DFT results

We ran r2SCAN, harmonic on AuCu3-type YSn3 in Pm-3m (at: R) and found that its high-to-low edge ratio of the lowest-lying vibrational band gap at the r2SCAN level (1 if no gap opens) is 1, its r2SCAN zero-point vibrational energy is 15.7 meV atom⁻¹, its r2SCAN vibrational entropy at 298 K is 199.2 J/(mol K) and its lowest phonon frequency at the R point (r2SCAN, imaginary modes reported as negative) is 5 cm-1. We ran r2SCAN, harmonic on H₂LiPt in #123 (element: H) and found that its high-to-low edge ratio of the lowest-lying vibrational band gap at the r2SCAN level (1 if no gap opens) is 1.4, its r2SCAN zero-point vibrational energy is 104.1 meV atom⁻¹, its r2SCAN vibrational entropy at 298 K is 72.0 J/(mol K), its r2SCAN H-projected mean phonon frequency ⟨ω⟩ is 929 cm-1, its H-sublattice mean force constant at the r2SCAN level is 65 N/m and its one-dimensional root-mean-square displacement of hydrogen at 0 K from r2SCAN is 0.1531 angstrom. We ran r2SCAN, harmonic on ZrV₂O₇ (zirconium vanadate) in #148 and found that its high-to-low edge ratio of the lowest-lying vibrational band gap at the r2SCAN level (1 if no gap opens) is 1.14, its r2SCAN zero-point vibrational energy is 72.6 meV atom⁻¹ and its r2SCAN vibrational entropy at 298 K is 215 J/(mol K). We ran r2SCAN, harmonic on LiBF₄ (lithium fluoroborate) in #63 and found that its high-to-low edge ratio of the lowest-lying vibrational band gap at the r2SCAN level (1 if no gap opens) is 1.38, its r2SCAN zero-point vibrational energy is 83.0 meV atom⁻¹ and its r2SCAN vibrational entropy at 298 K is 112.8 J/(mol K). We ran r2SCAN, harmonic on GeHScV in #139 and found that its high-to-low edge ratio of the lowest-lying vibrational band gap at the r2SCAN level (1 if no gap opens) is 2.98, its r2SCAN zero-point vibrational energy is 75.9 meV atom⁻¹ and its r2SCAN vibrational entropy at 298 K is 80.4 J/(mol K). We ran r2SCAN, harmonic on LiNpO₄ in #166 (element: Li) and found that its high-to-low edge ratio of the lowest-lying vibrational band gap at the r2SCAN level (1 if no gap opens) is 1.22, its r2SCAN zero-point vibrational energy is 62.1 meV atom⁻¹, its r2SCAN vibrational entropy at 298 K is 135.0 J/(mol K), its harmonic heat capacity at 298 K by r2SCAN is 117.6 J/(mol K), its r2SCAN Li-projected mean phonon frequency ⟨ω⟩ is 187 cm-1 and its one-dimensional root-mean-square displacement of lithium at 298 K from r2SCAN is 0.244 angstrom. We ran r2SCAN, harmonic on PbZr₃ in #139 and found that its high-to-low edge ratio of the lowest-lying vibrational band gap at the r2SCAN level (1 if no gap opens) is 1, its r2SCAN zero-point vibrational energy is 23.1 meV atom⁻¹ and its r2SCAN vibrational entropy at 298 K is 159.6 J/(mol K). When Bi₃BrO₄ in #123 is calculated with r2SCAN+rVV10, harmonic, the high-to-low edge ratio of the lowest-lying vibrational band gap at the r2SCAN level (1 if no gap opens) is 1, the r2SCAN zero-point vibrational energy is 41.4 meV atom⁻¹, the r2SCAN vibrational entropy at 298 K is 252.0 J/(mol K) and the harmonic heat capacity at 298 K by r2SCAN is 176.0 J/(mol K). When 2H-tungsten diselenide (WSe2) in #194 is calculated with r2SCAN+rVV10, harmonic, the high-to-low edge ratio of the lowest-lying vibrational band gap at the r2SCAN level (1 if no gap opens) is 1.26, the r2SCAN zero-point vibrational energy is 35.3 meV atom⁻¹ and the r2SCAN vibrational entropy at 298 K is 91.5 J/(mol K). Experiment gives WSe2 (P63/mmc) a standard entropy of 103.2 J/(mol K) (298 K, from 1460-1600 K data, uncertainty 33, vapour pressure). When rock-salt nickel monoxide (NiO) is calculated with harmonic phonons (r2SCAN, with PBE+U's Born charges), the high-to-low edge ratio of the lowest-lying vibrational band gap at the r2SCAN level (1 if no gap opens) is 1, the r2SCAN zero-point vibrational energy is 58.8 meV atom⁻¹, the r2SCAN vibrational entropy at 298 K is 37.8 J/(mol K) and the harmonic heat capacity at 298 K by r2SCAN is 40.6 J/(mol K). Measurements on NiO (Fm-3m) find a standard entropy of 9.08 cal/(mol K) (298.15 K, low-temperature calorimetry) and a heat capacity of 44.3 J/(mol K) (298 K). We ran r2SCAN, harmonic on Ge₂LaRe₄ in #141 (element: Ge) and found that its high-to-low edge ratio of the lowest-lying vibrational band gap at the r2SCAN level (1 if no gap opens) is 1, its r2SCAN zero-point vibrational energy is 29.8 meV atom⁻¹, its r2SCAN vibrational entropy at 298 K is 236.6 J/(mol K), its r2SCAN Ge-projected mean phonon frequency ⟨ω⟩ is 192 cm-1, its Ge-sublattice mean force constant at the r2SCAN level is 166 N/m and its one-dimensional root-mean-square displacement of germanium at 0 K from r2SCAN is 0.0363 angstrom. We ran r2SCAN+rVV10, harmonic on AgSe₂Y in #62 and found that its high-to-low edge ratio of the lowest-lying vibrational band gap at the r2SCAN level (1 if no gap opens) is 1, its r2SCAN zero-point vibrational energy is 22.5 meV atom⁻¹ and its r2SCAN vibrational entropy at 298 K is 171.2 J/(mol K).